Calculated properties

Task: estimate the GGA-PBE result for Zn2LiNa3S4 in Imm2.
Answer: cell volume V (20 atoms) 415.3 Å³ and volume per atom 20.77 Å³

Task: estimate the HSE result for Ga2Nb3Ta3N2 in Cm.
Answer: cell volume V 285.7 Å³ and number of formula units Z 2

Task: estimate the GGA-PBEsol result for TiLa2N2TeS in I4mm.
Answer: cell volume V 271.2 Å³ and number of atoms in the cell 14

Task: estimate the SevenNet-0+D3(BJ) (machine-learned potential) result for zinc-blende GaP in F-43m.
Answer: cell volume V 161.1 Å³ and number of formula units Z 4